Compound & Space group & Functional & Result & experiment \\
\hline
Na$_{2}$WTe$_{4}$O$_{12}$ & C2/c, No. 15 & r²SCAN & energy above hull 0.0 meV/atom; cohesive energy 4.35 eV/atom; density 5.67 g/cm³; formation energy with spin-orbit coupling -1.530 eV/atom & density = 5.66 g/cm³ (X-ray density, X-ray diffraction) \\
RbTlIBr & P4/mmm, No. 123 & r²SCAN+rVV10 & energy above hull 59 meV/atom; cohesive energy 2.82 eV/atom; density 4.91 g/cm³; formation energy with spin-orbit coupling -1.247 eV/atom & - \\
Rb$_{2}$Sn$_{4}$O$_{7}$ & P-1, No. 2 & r²SCAN & energy above hull 0.0 meV/atom; cohesive energy 4.36 eV/atom; density 5.49 g/cm³; formation energy with spin-orbit coupling -1.703 eV/atom & - \\
BaO2 & C2/c & r²SCAN & energy above hull 32 meV/atom; cohesive energy 4.63 eV/atom; density 5.65 g/cm³ & BaO2 (tetragonal, I4/mmm): density = 5.43 g/cm³ \\
KNaAgPS$_{4}$ & I-4, No. 82 & r²SCAN & energy above hull 0.0 meV/atom; cohesive energy 3.35 eV/atom; density 2.88 g/cm³ & - \\
Yb2SiO4(CO3) & P-1 & r²SCAN & energy above hull 0.0 meV/atom; cohesive energy 6.18 eV/atom; density 6.79 g/cm³; formation energy with spin-orbit coupling -2.906 eV/atom & - \\
In$_{2}$Se$_{3}$ & P-3m1, No. 164 & r²SCAN+rVV10 & energy above hull 20 meV/atom; cohesive energy 3.33 eV/atom; density 5.99 g/cm³ & In2Se3 (P63/mmc): density = 5.67 g/cm³; In2Se3 (phase not stated): cohesive energy = 3.05 eV per atom (heats of formation) \\
Sr$_{2}$FeTaO$_{6}$ & Fm-3m, No. 225 & r²SCAN+U & energy above hull 7 meV/atom; density 6.69 g/cm³; formation energy with spin-orbit coupling -3.014 eV/atom & - \\
Ba$_{2}$SrGa$_{2}$As$_{4}$ & C2/m, No. 12 & r²SCAN+rVV10 & energy above hull 20 meV/atom; cohesive energy 3.80 eV/atom; density 5.31 g/cm³ & - \\
GaAlTe$_{3}$ & Cc, No. 9 & r²SCAN+rVV10 & energy above hull 2 meV/atom; cohesive energy 3.31 eV/atom; density 5.07 g/cm³; formation energy with spin-orbit coupling -0.444 eV/atom & - \\
NiSeO$_{2}$ & C2, No. 5 & r²SCAN+U+rVV10 & energy above hull 392 meV/atom; density 4.81 g/cm³ & - \\
Na$_{2}$SiO$_{2}$(OH)$_{2}$·5H$_{2}$O & P2$_{1}$, No. 4 & r²SCAN+rVV10 & energy above hull 0.0 meV/atom; cohesive energy 3.99 eV/atom; density 1.92 g/cm³ & Na2SiO3(H2O)6 (phase not stated): density = 1.807 g/cm³ \\
Fr$_{4}$Ca$_{3}$H$_{10}$ & I4/mmm, No. 139 & r²SCAN & energy above hull 7 meV/atom; density 4.58 g/cm³; formation energy with spin-orbit coupling -0.447 eV/atom & - \\
Eu$_{3}$GdV$_{4}$O$_{16}$ & C222, No. 21 & r²SCAN & energy above hull 0.0 meV/atom; cohesive energy 6.16 eV/atom; density 5.35 g/cm³ & - \\
Ca$_{2}$MgWN$_{4}$ & Pmn2$_{1}$, No. 31 & r²SCAN & energy above hull 35 meV/atom; cohesive energy 5.30 eV/atom; density 4.64 g/cm³; formation energy with spin-orbit coupling -1.169 eV/atom & - \\
RbP$_{7}$ & Pbcm, No. 57 & r²SCAN+rVV10 & energy above hull 0.0 meV/atom; cohesive energy 3.44 eV/atom; density 2.54 g/cm³ & - \\
K2GeF6 & P-3m1 & r²SCAN & energy above hull 0.0 meV/atom; cohesive energy 4.21 eV/atom; density 3.50 g/cm³ & density = 3.32 g/cm³ \\
NaGdTe4 & P4/nbm & r²SCAN+rVV10 & energy above hull 17 meV/atom; cohesive energy 3.59 eV/atom; density 6.22 g/cm³; formation energy with spin-orbit coupling -1.013 eV/atom & - \\
K$_{4}$OBrCl & Cmcm, No. 63 & r²SCAN+rVV10 & energy above hull 20 meV/atom; cohesive energy 3.06 eV/atom; density 2.32 g/cm³ & - \\
BaCu$_{4}$TiO(PO$_{4}$)$_{4}$ & P42$_{1}$2, No. 90 & r²SCAN & energy above hull 0.0 meV/atom; cohesive energy 5.31 eV/atom; density 4.21 g/cm³ & - \\
Sr$_{2}$Zn(OH)$_{6}$ & P2$_{1}$/c, No. 14 & r²SCAN & energy above hull 0.0 meV/atom; cohesive energy 4.16 eV/atom; density 3.98 g/cm³ & - \\
CsRb2MoF6 & P21/c & r²SCAN+U & energy above hull 25 meV/atom; density 4.10 g/cm³ & - \\
C$_{16}$H$_{14}$F$_{6}$N$_{4}$O$_{6}$S$_{2}$Te$_{2}$ & P-1, No. 2 & r²SCAN+rVV10 & energy above hull 320 meV/atom; cohesive energy 4.66 eV/atom; density 2.43 g/cm³; formation energy with spin-orbit coupling -0.482 eV/atom & - \\
triclinic perovskite BiNiO$_{3}$ & - & r²SCAN+U & energy above hull 26 meV/atom; density 8.87 g/cm³; formation energy with spin-orbit coupling -1.094 eV/atom & - \\